| Formula | Space group | Case | Functional | Remark | Result |
|---|---|---|---|---|---|
| Au₂Li₂RbSb₂ | R3̄m, rhombohedral | - | r2SCAN+rVV10 | - | ωp 3.78 eV; rms band velocity at the Fermi level 9.12 ×10⁵ m/s; λ × ρ0 32.1 ×10⁻¹⁶ Ω m²; smallest intraband plasma frequency 0.23 eV; ωp,max 4.62 eV; product of resistivity and electron mean free path along the most favourable axis 21.4 ×10⁻¹⁶ Ω m² |
| Pd3Ge2 | Cmcm | - | r2SCAN | - | CIELAB lightness L* 80; colour parameter a* 0.00; b* value 4; CIE 1976 a,b chroma 4 |
| Rh3Sn2 | P-3m1 | - | r2SCAN | - | R(450 nm) 48 %; R(550 nm) 52 %; R(633 nm) 52 %; R(650 nm) 52 % |
| Bi₂GaIn₇ | C2/c, monoclinic | - | r2SCAN+rVV10 | - | calculated E_gap 0.00 eV |
| VSnS3Se | Ima2 | Cl substituting for Se, 16.7% Cl | PBEsol | - | N(E) within ~0.4 eV of EF 0.513 states/eV per atom; spin polarisation of the electronic states near the Fermi level 24.78 %; total magnetic moment per cell 4.66 μ_B; largest on-site spin moment 0.840 μ_B |
| KCo2RhCl8 | R-3 | - | r2SCAN+U+rVV10 | - | valence-band hole effective mass within the ab plane 4.7 m₀; hole effective mass along c 4.6 m₀ |
| Au2ZnAl2 | Pmmn | - | r2SCAN | - | average volume per atom 17.2 Å3/atom |
| Ca₆STeSe₄ | C2/m, monoclinic | - | r2SCAN | - | reciprocal of the direction-averaged inverse hole effective mass 0.468 m₀ |
| MoTaC₂ | P6̄m2, hexagonal | superlattice with a 1 + 1 repeat | PBEsol | - | formation energy per atom -0.24 eV atom⁻¹ |
| InRh₄MgSc₂ | P4/mmm, tetragonal | - | r2SCAN | - | formation energy per atom -0.89 eV atom⁻¹ |
| C18H10Cl2N2O4 | P21/c | - | r2SCAN+rVV10 | - | formation energy per atom -0.18 eV atom⁻¹ |
| amorphous S₀.₄₂Te₀.₃₈Ge₀.₂ | - | - | r2SCAN+rVV10 | a learned potential made the glass; the alloy has partly unmixed; its conductivities tend to be high | Cahill-Pohl minimum thermal conductivity at 300 K 0.26 W/m·K; Cahill–Pohl κ_min in the high-temperature limit 0.27 W/m·K; longitudinal speed of sound 2.27 km s⁻¹; shear wave speed 1.27 km s⁻¹ |